* BaNbO6Sb in P-31c, O self-interstitial (O_i): r2SCAN with HSE06 band edges no-phonon line energy for hole trapping by the defect in charge state -2 2.97 eV, relaxation energy for hole capture in charge state -2 1.39 eV, average phonon energy for hole capture in charge state -2 43 meV, lower limit of the Huang-Rhys parameter for hole capture at q = -2 32.3, classical activation energy for non-radiative capture of a hole by the defect with charge -2 0.45 eV, vertical emission energy for radiative hole capture by the -2 state 1.58 eV
* 2H-Se2W in P63/mmc, substitutional Si impurity at the Se site (Si_Se): HSE06 hybrid DFT ZPL position for electron capture by a center of charge 0 0.85 eV, E_rel (e⁻ capture at q = 0) 0.48 eV, mean phonon energy of the q → q − 1 electron-capture transition with q = 0 35 meV, Huang–Rhys factor (lower bound) for electron capture in the 0 charge state 13.7, classical activation energy for non-radiative electron capture by a centre of charge 0 0.07 eV
* I6Li2O18Pt in P3, Li-on-Pt antisite (Li_Pt): r2SCAN with HSE06 band edges (remark: further charges may be stable) ZPL position for electron capture by a center of charge -2 2.03 eV, E_rel (e⁻ capture at q = -2) 1.35 eV, mean phonon energy of the q → q − 1 electron-capture transition with q = -2 46 meV, Huang–Rhys factor (lower bound) for electron capture in the -2 charge state 29.4, classical activation energy for non-radiative electron capture by a centre of charge -2 0.08 eV
* AgBaLaSSe2 in Cmcm, substitutional F impurity at the Se site (F_Se): r2SCAN+rVV10 with HSE06 band edges (remark: further charges may be stable) no-phonon line energy for hole trapping by the defect in charge state -1 2.11 eV, relaxation energy for hole capture in charge state -1 0.61 eV, average phonon energy for hole capture in charge state -1 20 meV, lower limit of the Huang-Rhys parameter for hole capture at q = -1 30.2, classical activation energy for non-radiative capture of a hole by the defect with charge -1 0.91 eV, vertical emission energy for radiative hole capture by the -1 state 1.49 eV
* ClO3SeSm in Pnma, substitutional Zr impurity at the Sm site (Zr_Sm): r2SCAN with HSE06 band edges (remark: further charges may be stable) no-phonon line energy for hole trapping by the defect in charge state -1 3.83 eV, relaxation energy for hole capture in charge state -1 1.21 eV, average phonon energy for hole capture in charge state -1 60 meV, classical activation energy for non-radiative capture of a hole by the defect with charge -1 1.41 eV, vertical emission energy for radiative hole capture by the -1 state 2.62 eV, photoluminescence linewidth at 300 K for recombination of a valence-band hole with the defect in charge state -1 0.70 eV
* ErH2K3O10Si3 in Pnma, K-on-Er antisite (K_Er): r2SCAN with HSE06 band edges (remark: further charges may be stable) ZPL position for electron capture by a center of charge -1 3.61 eV, E_rel (e⁻ capture at q = -1) 1.40 eV, mean phonon energy of the q → q − 1 electron-capture transition with q = -1 84 meV, classical activation energy for non-radiative electron capture by a centre of charge -1 0.88 eV, PL band maximum ħω_max for radiative capture of a CBM electron in charge state -1 2.21 eV, luminescence band width at 300 K for capture of an electron by the defect with charge -1 0.84 eV
* ordered AlSb0.75As0.25 in P-43m, substitutional O impurity at the Sb site (O_Sb): r2SCAN+rVV10 with HSE06 band edges (remark: further charges may be stable) no-phonon line energy for hole trapping by the defect in charge state 0 0.71 eV, relaxation energy for hole capture in charge state 0 0.51 eV, average phonon energy for hole capture in charge state 0 25 meV, lower limit of the Huang-Rhys parameter for hole capture at q = 0 20.1, classical activation energy for non-radiative capture of a hole by the defect with charge 0 0.02 eV
* 4H-CSi in P63mc, substitutional H impurity at the C site (H_C), site 2a at 0 0 0.19: DD-RSH-CAM no-phonon line energy for hole trapping by the defect in charge state 0 2.12 eV, relaxation energy for hole capture in charge state 0 0.41 eV, average phonon energy for hole capture in charge state 0 80 meV, lower limit of the Huang-Rhys parameter for hole capture at q = 0 5.1, classical activation energy for non-radiative capture of a hole by the defect with charge 0 1.78 eV, vertical emission energy for radiative hole capture by the 0 state 1.71 eV
* C8H4F3N in P21/c, N vacancy (V_N): r2SCAN+rVV10 with HSE06 band edges ZPL position for electron capture by a center of charge +1 3.81 eV, E_rel (e⁻ capture at q = +1) 0.46 eV, mean phonon energy of the q → q − 1 electron-capture transition with q = +1 91 meV, classical activation energy for non-radiative electron capture by a centre of charge +1 6.05 eV, PL band maximum ħω_max for radiative capture of a CBM electron in charge state +1 3.34 eV, luminescence band width at 300 K for capture of an electron by the defect with charge +1 0.50 eV
* CN4Si2 in Aea2, substitutional Ge impurity at the C site (Ge_C): r2SCAN with HSE06 band edges (remark: further charges may be stable) ZPL position for electron capture by a center of charge 0 2.98 eV, E_rel (e⁻ capture at q = 0) 1.64 eV, mean phonon energy of the q → q − 1 electron-capture transition with q = 0 66 meV, Huang–Rhys factor (lower bound) for electron capture in the 0 charge state 25.0, classical activation energy for non-radiative electron capture by a centre of charge 0 0.28 eV, PL band maximum ħω_max for radiative capture of a CBM electron in charge state 0 1.34 eV
* ordered MgBr0.5Cl1.5 in R-3m, substitutional O impurity at the Cl site (O_Cl): r2SCAN+rVV10 with HSE06 band edges ZPL position for electron capture by a center of charge 0 4.51 eV, E_rel (e⁻ capture at q = 0) 1.25 eV, mean phonon energy of the q → q − 1 electron-capture transition with q = 0 38 meV, Huang–Rhys factor (lower bound) for electron capture in the 0 charge state 32.9, classical activation energy for non-radiative electron capture by a centre of charge 0 2.14 eV, PL band maximum ħω_max for radiative capture of a CBM electron in charge state 0 3.26 eV
* Ca2SiS4 in Pnma, Al on Si's site: r2SCAN with HSE06 band edges ZPL position for electron capture by a center of charge 0 3.33 eV, E_rel (e⁻ capture at q = 0) 0.90 eV, mean phonon energy of the q → q − 1 electron-capture transition with q = 0 31 meV, Huang–Rhys factor (lower bound) for electron capture in the 0 charge state 28.8, classical activation energy for non-radiative electron capture by a centre of charge 0 1.63 eV, PL band maximum ħω_max for radiative capture of a CBM electron in charge state 0 2.42 eV
* monoclinic LaNbO4, interstitial H (H_i): r2SCAN with HSE06 band edges no-phonon line energy for hole trapping by the defect in charge state -1 3.59 eV, relaxation energy for hole capture in charge state -1 2.50 eV, vertical emission energy for radiative hole capture by the -1 state 1.09 eV, photoluminescence linewidth at 300 K for recombination of a valence-band hole with the defect in charge state -1 0.91 eV
* SbScTe3 in Pnma, Te vacancy (V_Te), site 4c at 0.29 0.25 0.21: r2SCAN+rVV10 with HSE06 band edges (remark: further charges may be stable) ZPL position for electron capture by a center of charge 0 0.61 eV, E_rel (e⁻ capture at q = 0) 0.24 eV, mean phonon energy of the q → q − 1 electron-capture transition with q = 0 12 meV, Huang–Rhys factor (lower bound) for electron capture in the 0 charge state 20.0, classical activation energy for non-radiative electron capture by a centre of charge 0 0.15 eV, PL band maximum ħω_max for radiative capture of a CBM electron in charge state 0 0.37 eV
* Hg(NO3)(OH) in P21/c, Li on Hg's site: r2SCAN+rVV10 with HSE06 band edges ZPL position for electron capture by a center of charge 0 2.34 eV, E_rel (e⁻ capture at q = 0) 1.17 eV, mean phonon energy of the q → q − 1 electron-capture transition with q = 0 62 meV, PL band maximum ħω_max for radiative capture of a CBM electron in charge state 0 1.17 eV, luminescence band width at 300 K for capture of an electron by the defect with charge 0 0.70 eV
* B4O7Pb in Pmn21, substitutional N impurity at the O site (N_O), site 4b at 0.22 0.87 0.32: r2SCAN with HSE06 band edges ZPL position for electron capture by a center of charge 0 4.01 eV, E_rel (e⁻ capture at q = 0) 1.28 eV, mean phonon energy of the q → q − 1 electron-capture transition with q = 0 115 meV, classical activation energy for non-radiative electron capture by a centre of charge 0 1.46 eV, PL band maximum ħω_max for radiative capture of a CBM electron in charge state 0 2.73 eV, luminescence band width at 300 K for capture of an electron by the defect with charge 0 0.91 eV
* Al3Cs2F12Li in R-3m, substitutional Ba impurity at the Cs site (Ba_Cs): r2SCAN with HSE06 band edges no-phonon line energy for hole trapping by the defect in charge state 0 8.65 eV, relaxation energy for hole capture in charge state 0 1.00 eV, average phonon energy for hole capture in charge state 0 47 meV, classical activation energy for non-radiative capture of a hole by the defect with charge 0 14.70 eV, vertical emission energy for radiative hole capture by the 0 state 7.65 eV, photoluminescence linewidth at 300 K for recombination of a valence-band hole with the defect in charge state 0 0.60 eV
* CdCsO9P3 in Pnma, Cd-on-Cs antisite (Cd_Cs): r2SCAN with HSE06 band edges no-phonon line energy for hole trapping by the defect in charge state 0 3.76 eV, relaxation energy for hole capture in charge state 0 1.89 eV, average phonon energy for hole capture in charge state 0 40 meV, lower limit of the Huang-Rhys parameter for hole capture at q = 0 46.9, classical activation energy for non-radiative capture of a hole by the defect with charge 0 0.46 eV, vertical emission energy for radiative hole capture by the 0 state 1.87 eV
* spinel O4Rh2Zn, Rh self-interstitial (Rh_i): r2SCAN with HSE06 band edges (remark: further charges may be stable) ZPL position for electron capture by a center of charge +1 1.45 eV, E_rel (e⁻ capture at q = +1) 0.21 eV, mean phonon energy of the q → q − 1 electron-capture transition with q = +1 47 meV, classical activation energy for non-radiative electron capture by a centre of charge +1 1.80 eV, PL band maximum ħω_max for radiative capture of a CBM electron in charge state +1 1.24 eV, luminescence band width at 300 K for capture of an electron by the defect with charge +1 0.28 eV
* rhombohedral FOY, F vacancy (V_F): DD-RSH-CAM (remark: further charges may be stable) no-phonon line energy for hole trapping by the defect in charge state 0 6.50 eV, relaxation energy for hole capture in charge state 0 1.73 eV, average phonon energy for hole capture in charge state 0 44 meV, lower limit of the Huang-Rhys parameter for hole capture at q = 0 39.1, classical activation energy for non-radiative capture of a hole by the defect with charge 0 3.29 eV, vertical emission energy for radiative hole capture by the 0 state 4.77 eV
* KNa2O15Si6Y in Imma, substitutional Mg impurity at the Y site (Mg_Y): r2SCAN with HSE06 band edges (remark: further charges may be stable) ZPL position for electron capture by a center of charge 0 4.51 eV, E_rel (e⁻ capture at q = 0) 1.75 eV, mean phonon energy of the q → q − 1 electron-capture transition with q = 0 78 meV, classical activation energy for non-radiative electron capture by a centre of charge 0 1.09 eV, PL band maximum ħω_max for radiative capture of a CBM electron in charge state 0 2.76 eV, luminescence band width at 300 K for capture of an electron by the defect with charge 0 0.91 eV
* CdP2Sn chalcopyrite, P-on-Cd antisite (P_Cd): r2SCAN+rVV10 with HSE06 band edges ZPL position for electron capture by a center of charge +2 0.93 eV, E_rel (e⁻ capture at q = +2) 0.28 eV, mean phonon energy of the q → q − 1 electron-capture transition with q = +2 23 meV, Huang–Rhys factor (lower bound) for electron capture in the +2 charge state 12.2, classical activation energy for non-radiative electron capture by a centre of charge +2 0.38 eV, PL band maximum ħω_max for radiative capture of a CBM electron in charge state +2 0.65 eV
* Li2O2 in P-62m, N on O's site, site 2e at 0 0 0.31: r2SCAN with HSE06 band edges ZPL position for electron capture by a center of charge 0 2.22 eV, classical activation energy for non-radiative electron capture by a centre of charge 0 0.00 eV
* α-AlF3 in R-3c, F vacancy (V_F): DD-RSH-CAM no-phonon line energy for hole trapping by the defect in charge state 0 10.91 eV, relaxation energy for hole capture in charge state 0 2.88 eV, average phonon energy for hole capture in charge state 0 65 meV, lower limit of the Huang-Rhys parameter for hole capture at q = 0 44.2, classical activation energy for non-radiative capture of a hole by the defect with charge 0 5.58 eV, vertical emission energy for radiative hole capture by the 0 state 8.02 eV
* wurtzite BeSe in P63mc, substitutional Mn impurity at the Be site (Mn_Be): r2SCAN with HSE06 band edges (remark: further charges may be stable) no-phonon line energy for hole trapping by the defect in charge state -1 3.73 eV, relaxation energy for hole capture in charge state -1 0.13 eV, vertical emission energy for radiative hole capture by the -1 state 3.60 eV, photoluminescence linewidth at 300 K for recombination of a valence-band hole with the defect in charge state -1 0.19 eV
* B-type O3Sc2, Sc vacancy (V_Sc), site 4i at 0.19 0 0.14: r2SCAN with HSE06 band edges (remark: further charges may be stable) ZPL position for electron capture by a center of charge +1 3.81 eV, E_rel (e⁻ capture at q = +1) 3.11 eV, mean phonon energy of the q → q − 1 electron-capture transition with q = +1 39 meV, Huang–Rhys factor (lower bound) for electron capture in the +1 charge state 80.3, classical activation energy for non-radiative electron capture by a centre of charge +1 0.04 eV
* CsErCdTe3 in Cmcm, Zr on Er's site: r2SCAN+rVV10 with HSE06 band edges no-phonon line energy for hole trapping by the defect in charge state 0 1.13 eV, relaxation energy for hole capture in charge state 0 0.26 eV, average phonon energy for hole capture in charge state 0 15 meV, lower limit of the Huang-Rhys parameter for hole capture at q = 0 17.8, classical activation energy for non-radiative capture of a hole by the defect with charge 0 0.70 eV, vertical emission energy for radiative hole capture by the 0 state 0.86 eV
* Nb2Pd3Se8 in Pbam, substitutional F impurity at the Se site (F_Se), site 4h at 0.07 0.38 0.5: r2SCAN with HSE06 band edges no-phonon line energy for hole trapping by the defect in charge state 0 0.67 eV, relaxation energy for hole capture in charge state 0 0.12 eV, average phonon energy for hole capture in charge state 0 22 meV, lower limit of the Huang-Rhys parameter for hole capture at q = 0 5.5, classical activation energy for non-radiative capture of a hole by the defect with charge 0 0.60 eV, vertical emission energy for radiative hole capture by the 0 state 0.54 eV
* Ga4MgO7 in C2/c, Mg-on-Ga antisite (Mg_Ga), site 8f at 0.12 0.44 0.71: r2SCAN with HSE06 band edges ZPL position for electron capture by a center of charge 0 2.81 eV, E_rel (e⁻ capture at q = 0) 1.19 eV, mean phonon energy of the q → q − 1 electron-capture transition with q = 0 58 meV, Huang–Rhys factor (lower bound) for electron capture in the 0 charge state 20.6, classical activation energy for non-radiative electron capture by a centre of charge 0 0.55 eV, PL band maximum ħω_max for radiative capture of a CBM electron in charge state 0 1.61 eV
* H7LiMg2Ru in P63/mmc, H vacancy (V_H), site 2c at 1/3 2/3 0.25: r2SCAN with HSE06 band edges (remark: further charges may be stable) no-phonon line energy for hole trapping by the defect in charge state 0 3.38 eV, relaxation energy for hole capture in charge state 0 1.19 eV, average phonon energy for hole capture in charge state 0 43 meV, lower limit of the Huang-Rhys parameter for hole capture at q = 0 27.4, classical activation energy for non-radiative capture of a hole by the defect with charge 0 1.01 eV, vertical emission energy for radiative hole capture by the 0 state 2.19 eV
* AlGaO3 in R32, substitutional N impurity at the O site (N_O), site 9e at 0.71 0 0.5: HSE06 hybrid DFT (remark: further charges may be stable) ZPL position for electron capture by a center of charge 0 3.59 eV, E_rel (e⁻ capture at q = 0) 1.41 eV, mean phonon energy of the q → q − 1 electron-capture transition with q = 0 68 meV, Huang–Rhys factor (lower bound) for electron capture in the 0 charge state 20.9, classical activation energy for non-radiative electron capture by a centre of charge 0 0.84 eV, PL band maximum ħω_max for radiative capture of a CBM electron in charge state 0 2.18 eV
* ordered Ga0.875Al0.125As in F-43m, As-on-Ga antisite (As_Ga), site 4a at 0 0 0: r2SCAN with HSE06 band edges (remark: further charges may be stable) no-phonon line energy for hole trapping by the defect in charge state 0 0.80 eV, relaxation energy for hole capture in charge state 0 0.14 eV, average phonon energy for hole capture in charge state 0 22 meV, lower limit of the Huang-Rhys parameter for hole capture at q = 0 6.2, classical activation energy for non-radiative capture of a hole by the defect with charge 0 0.79 eV, vertical emission energy for radiative hole capture by the 0 state 0.66 eV